First-principles data

monoclinic KBe2B3O7 (C2/c), conduction-band electrons by HSE06+SOC => thermopower at 300 K for a doping level of 1e+18 cm⁻³ -423 μV K⁻¹, thermopower at 300 K for a doping level of 1e+19 cm⁻³ -231 μV K⁻¹, thermopower at 300 K for a doping level of 1e+20 cm⁻³ -77 μV K⁻¹
tetragonal GeTe2 (I-42d), p-type carriers by r²SCAN+SOC (remark: The undoped crystal's own electrons and holes change the coefficient by 10 μV/K or more up to 10¹⁹ per cm³ at 600 K and up to 10²⁰ at 900 K, and the second set's often at heavier doping and lower temperature too. Those values, of which some even have their sign reversed, hang on the gap, and on giving electrons and holes the same relaxation time. r2SCAN usually makes a gap too narrow. HSE06 gives these bands a gap of 0.61 eV) => thermopower at 300 K for a doping level of 1e+18 cm⁻³ 369 μV K⁻¹, thermopower at 300 K for a doping level of 1e+19 cm⁻³ 196 μV K⁻¹, thermopower at 300 K for a doping level of 1e+20 cm⁻³ 89 μV K⁻¹, thermopower at 300 K for a doping level of 1e+21 cm⁻³ 45 μV K⁻¹